DFT results

CsNaHgTe2 (I-4m2), (100) surface, 4.8 Å film by PBEsol => calculated E_gap 1.12 eV
Pb₂CPNIBr (Pm, no. 6) by r²SCAN => calculated E_gap 2.04 eV
NaLiUS3 (P21/m) by HSE06 => calculated E_gap 2.48 eV
Zn₃Be₃Se₅Te (P3m1, no. 156) by r²SCAN-L => calculated E_gap 1.30 eV